CdHgSe2 in I-42d | HSE06 | computed band gap: 0.63 eV
Pb2CdO2I2 in C2/m | HSE06 | computed band gap: 3.03 eV
LaSc2MgPt2 in P-3m1 | r2SCAN | computed band gap: 0.00 eV
ordered In0.5Ga0.5Sb in P3m1 | sX-LDA | computed band gap: 0.00 eV [measured: In0.5Ga0.5Sb (alloy, F-43m): band gap = 0.43 eV]
Cs2Hf3O6(O2) in Immm | r²SCAN0 | computed band gap: 3.10 eV
TlGd(CO3)2 in C2/c | r2SCAN | computed band gap: 4.23 eV
Ge4SiC in P3m1, at 10 GPa | r2SCAN | computed band gap: 0.00 eV
MoPt3P5 in Pca2_1 | r²SCAN+rVV10 | computed band gap: 0.00 eV